When Ta2P [P-62m, hexagonal] is calculated with PET-OMat-S (machine-learned potential), the B0 is 212 GPa.
When Ca8Mg2Cu [C2/m, monoclinic] is calculated with r²SCAN, the B0 is 22 GPa.
We ran r²SCAN on Ba2Rh2Cu [Immm] and found that its B0 is 52 GPa.
We ran r²SCAN on Mg4Pt2AlGe [P-6m2, hexagonal] and found that its B0 is 99 GPa.
When GeSi3 [P-4m2] is calculated with r²SCAN, the B0 is 91 GPa.
When Y2IrAl3 [P63/mmc, hexagonal] is calculated with r²SCAN, the B0 is 112 GPa.
When Ca2In3Sn [Pmm2] is calculated with r²SCAN, the B0 is 42 GPa.
When La2ScRh4Si3 [P-4m2, tetragonal] is calculated with r²SCAN, the B0 is 138 GPa.
When cubic potassium tantalum oxide is calculated with r²SCAN, the B0 is 209 GPa. Measurements on it find a bulk modulus of 230 GPa.
We ran r²SCAN on Ta3W4 [I4/mmm, tetragonal] and found that its B0 is 265 GPa.
When Cr2Ru3Al [P-3m1] is calculated with r²SCAN, the B0 is 226 GPa.
We ran r²SCAN on Nb4Al [Fmmm] and found that its B0 is 165 GPa.